Calculated properties

r2SCAN predicts that P on Si's site next to vanadium (V, which isn't a vacancy) on Si's site in 4H-SiC (space group P63mc) (remark: at or just beyond a band edge in HSE06) has an E(0/−1) - E$_{VBM}$ of 2.80 eV. r2SCAN with HSE06 band edges gives substitutional chlorine on the sulfur site in BaAgSF (space group P4/nmm) (remark: further charges may be stable) an E(+1/−1) - E$_{VBM}$ of 2.06 eV and an E$_{CBM}$ - E(+1/−1) of 0.46 eV. HSE06 predicts that interstitial Ag in AgBiS2 (space group R-3m) has an E(+1/0) - E$_{VBM}$ of 1.11 eV and an E$_{CBM}$ - E(+1/0) of 0.00 eV. r2SCAN+rVV10 with HSE06 band edges gives interstitial Nb in Ag3NbS4 (space group P-43m) (remark: further charges may be stable) an E(+1/0) - E$_{VBM}$ of 1.68 eV and an E$_{CBM}$ - E(+1/0) of 0.88 eV. r2SCAN+rVV10 with HSE06 band edges predicts that substitutional phosphorus on the silicon site in orthorhombic SiSe$_2$ has an E(+1/0) - E$_{VBM}$ of 1.28 eV, an E$_{CBM}$ - E(+1/0) of 1.34 eV, an E(0/−1) - E$_{VBM}$ of 1.60 eV and an E$_{CBM}$ - E(0/−1) of 1.02 eV. r2SCAN+rVV10 with HSE06 band edges predicts that substitutional magnesium on the lithium site in Li$_3$TlTiS$_4$ (space group P-43m) has an E(+1/0) - E$_{VBM}$ of 2.77 eV and an E$_{CBM}$ - E(+1/0) of 0.83 eV. HSE06 predicts that Pd vacancy in LaPdSbO6 (space group P312) (remark: further charges may be stable) has an E(−2/−4) - E$_{VBM}$ of 2.09 eV and an E$_{CBM}$ - E(−2/−4) of 1.46 eV. HSE06 gives substitutional nitrogen on the oxygen site in CaAl$_2$SiO$_6$ (space group Cc) (at (0.4, 0.09, 0.63), Wyckoff 4a) (remark: further charges may be stable) an E(+2/+1) - E$_{VBM}$ of 0.88 eV, an E$_{CBM}$ - E(+2/+1) of 5.76 eV, an E(+1/−1) - E$_{VBM}$ of 2.06 eV and an E$_{CBM}$ - E(+1/−1) of 4.58 eV. r2SCAN with HSE06 band edges predicts that a vacant oxygen site in Pb$_2$O$_3$ (space group P2$_1$/c) (atomic position 4e: 0.37, 0.13, 0.76) (remark: further charges may be stable) has an E(0/−2) - E$_{VBM}$ of 1.82 eV and an E$_{CBM}$ - E(0/−2) of 0.17 eV. DD-RSH-CAM predicts that the hydrogen interstitial in NaBS$_2$O$_8$ (space group P2/c) has an E(+1/−1) - E$_{VBM}$ of 7.37 eV and an E$_{CBM}$ - E(+1/−1) of 4.40 eV. HSE06 predicts that a vacant fluorine site in SnB$_2$O$_3$F$_2$ (space group P31m) (remark: further charges may be stable) has an E(+1/−1) - E$_{VBM}$ of 4.14 eV and an E$_{CBM}$ - E(+1/−1) of 1.66 eV. r2SCAN with HSE06 band edges predicts that substitutional magnesium on the copper site in Cu$_4$Zr$_7$S$_{16}$ (space group R3m) (at (0, 0, 0.29), Wyckoff 3a) (remark: Its formation energy is below zero at every Fermi level, so either the crystal takes up this defect in bulk, or a competing phase that would limit it isn't listed) has an E(+1/0) - E$_{VBM}$ of 1.08 eV and an E$_{CBM}$ - E(+1/0) of 0.01 eV. r2SCAN+rVV10 with HSE06 band edges gives a sulfur antisite on the antimony site in GeSb$_4$S$_7$ (space group P2$_1$/m) (atomic position 2e: 0.84, 0.25, 0.03) an E(+1/−1) - E$_{VBM}$ of 0.55 eV and an E$_{CBM}$ - E(+1/−1) of 1.08 eV. r2SCAN+rVV10 with HSE06 band edges predicts that Br on Se's site in zinc-blende MgSe (space group F-43m) has an E(+1/0) - E$_{VBM}$ of 3.60 eV and an E$_{CBM}$ - E(+1/0) of 0.07 eV. r2SCAN with HSE06 band edges gives substitutional nitrogen on the oxygen site in lithium niobate-type ZnGeO$_3$ an E(0/−1) - E$_{VBM}$ of 2.24 eV and an E$_{CBM}$ - E(0/−1) of 1.44 eV. r2SCAN+rVV10 with HSE06 band edges gives a tellurium antisite on the antimony site in BiSbTe$_3$ (space group R3m) an E(+1/0) - E$_{VBM}$ of 0.45 eV, an E$_{CBM}$ - E(+1/0) of 0.19 eV, an E(0/−1) - E$_{VBM}$ of 0.45 eV and an E$_{CBM}$ - E(0/−1) of 0.19 eV. HSE06 predicts that substitutional nitrogen on the selenium site in Mg$_2$GeSe$_4$ (space group Pnma) (Wyckoff site 4c, atomic coordinates 0.07, 0.25, 0.75) (remark: further charges may be stable) has an E(0/−1) - E$_{VBM}$ of 0.37 eV and an E$_{CBM}$ - E(0/−1) of 2.06 eV. HSE06 predicts that Cl on O's site in Cs2SO4 (space group Pnma) (site 4c at 0.44 0.25 0.59) has an E(+1/0) - E$_{VBM}$ of 3.25 eV, an E$_{CBM}$ - E(+1/0) of 3.77 eV, an E(0/−1) - E$_{VBM}$ of 3.55 eV and an E$_{CBM}$ - E(0/−1) of 3.47 eV.